Calculated properties

| compound | space group | theory | result |
|---|---|---|---|
| rhombohedral Hf$_{2}$TiCN | R3m, No. 160 | r2SCAN | ρ$_{0}$ × λ (∥ c) 16.32 10⁻¹⁶ Ω m² |
| monoclinic HfAs$_{2}$O$_{7}$ | C2/c, No. 15 | r2SCAN | highest polar LO phonon frequency 1011 1/cm |